- thenardite (disodium sulfate): DFT (r2SCAN) unit-cell volume 691.2 Å³, number of atoms in the cell 56, volume per atom 12.34 Å³
- lithium calcium aluminium fluoride (P312): PET-MAD-S 1.6+D3(BJ) (machine-learned potential) conventional cell volume (9 atoms) 103.0 Å³
- NbSi₃CGe₃ (Pmm2): SCAN cell volume 151.8 Å³, number of atoms in the cell 8, volume per atom 18.98 Å³
- delafossite copper(I) gallium oxide: r²SCANh volume of the unit cell (hexagonal axes) 129.8 Å³, number of atoms in the cell 12, volume per atom 10.82 Å³
- hafnium monosulfide (P6₃/mmc): DFT (r2SCAN) conventional cell volume (Z = 2) 69.52 Å³
- Nb2GaC MAX phase (P63/mmc): r²SCAN+rVV10 conventional cell volume 114.7 Å³, number of atoms in the cell 8
- δ-titanium(II) hydride: DFT (r2SCAN) volume of the conventional unit cell (12 atoms) 85.44 Å³
- AlGeS (R3̄m): hybrid DFT (HSE06) unit cell volume (hexagonal axes) 428.6 Å³, number of atoms in the cell 18
- LiNi₂Si (Fm3̄m): DFT-PBEsol volume of the conventional unit cell (16 atoms) 164.4 Å³
- ordered Ba₀.₅Sr₀.₅PbO₂ (P4/mmm): HSE03 cell volume (8 atoms) 147.4 Å³, volume per atom 18.42 Å³
- KCdAs (P6̄m2): HSEsol unit cell volume 89.07 Å³, number of formula units Z 1, volume per atom 29.69 Å³
- ordered Y₂CoIn₀.₅Ga₁.₅ (Cm): DFT (r2SCAN) volume of the conventional unit cell 420.9 Å³, number of atoms in the cell 20
- HfPt2Si2 (I4/mmm): MACE-MPA-0 (machine-learned potential) unit cell volume (10 atoms) 156.4 Å³
- Ti₃Nb₂Pd (P4/mmm): DFT (r2SCAN) unit-cell volume 100.3 Å³, number of formula units Z 1
- RuPdZnGa (Pmmm): DFT (r2SCAN) cell volume V 54.76 Å³, number of formula units Z 1
- zinc metavanadate (C2): DFT-PBEsol unit cell volume 234.8 Å³, number of atoms in the cell 18, volume per atom 13.05 Å³
- Y₄InCBi (Cmcm): DFT (r2SCAN) volume of the conventional unit cell (Z = 4) 744.0 Å³
- Mg2Ni2Sn (P4/mbm): DFT (r2SCAN) cell volume V 165.8 Å³, number of atoms in the cell 10
- AcCd3P3 (P63/mmc): r²SCAN+rVV10 conventional cell volume (Z = 2) 349.9 Å³
- Na₂H₂Te (C2/c): DFT (r2SCAN) unit-cell volume (Z = 4) 400.6 Å³
- InAg₂Sb (P6̄m2): DFT-PBEsol unit cell volume (Z = 1) 89.55 Å³
- BaCuZrO4 (I4mm): DFT-PBE cell volume (Z = 2) 193.2 Å³
- gallium orthovanadate (Cmcm): DFT (r2SCAN) unit cell volume (24 atoms) 276.6 Å³
- Nb₃W₅ (Im3̄m): DFT (r2SCAN) volume of the unit cell 264.9 Å³, number of formula units Z 2, volume per atom 16.56 Å³